compound	space group	case	functional	cleaving energy [J m-2]
ordered In0.5Ga0.5Se	#156	two-dimensional (2D) nanosheet, thickness of 2 layers	LDA	0.2